[r2SCAN+DMFT at 600 K with no U on the anions, paramagnetic, from the conductivity under 0.5 eV] Li₂Ti₅N₇ in C2/m, double counting: following, bands: r2scan, kelvin: 600, wavelength: 5000: plasma energy of the conductivity under 0.5 eV by DMFT = 3.05 eV